Simulation summary

Compound, Space group, System, Method, Lattice thermal conductivity along c at 300 K by the Boltzmann equation in r2SCAN [W/(m K)]
SnHfO4, "P2/c, monoclinic", temperature: 300, r2SCAN meta-GGA, 17.92
β-Sr2SiO4, -, temperature: 300, r2SCAN meta-GGA, 1.53